DFT results

When the thallium bismuth chloride Tl<sub>3</sub>BiCl<sub>6</sub> (P4<sub>2</sub>/m) is calculated with r2SCAN+rVV10 shifted to the HSE06 gap, the refractive index at long wavelengths is 2.16, the electronic permittivity is 4.66, the refractive index at 589 nm is 2.25, the birefringence at long wavelengths is 0.033, the birefringence at 589 nm is 0.036 and the Abbe number is 16.
We ran r2SCAN shifted to the HSE06 gap on Sc<sub>6</sub>AtO<sub>12</sub> (R-3) and found that its refractive index at long wavelengths is 2.17, its electronic permittivity is 4.70, its refractive index at 589 nm is 2.33 and its birefringence at long wavelengths is 0.064.